Simulation summary

* Mn$_2$PdPt [P4/mmm, No. 123]: revPBE (remark: not the ground state) net magnetic moment 8.99 μB per formula unit
* KMnS2 [I-4m2]: r2SCAN meta-GGA total magnetic moment per formula unit 4.0 μB
* IrPZr [P6$_3$mc, No. 186]: r2SCAN meta-GGA magnetic moment per formula unit 0.00 μB
* AgF4 [Im-3m]: DFT (PBE) magnetic moment 0.28 μB per formula unit